First-principles data

X2 oxyorthosilicate-type Y$_{2}$SiO$_{5}$ (001)–Al (111) interface
functional: r²SCAN+rVV10
remark: this method failed its lab check
work of separation (WoS): 1.04 J m⁻²
metal–substrate work of adhesion W$_{a}$ (not exceeding 2σ_metal): 1.04 J m⁻²
Young–Dupré contact angle: 90 deg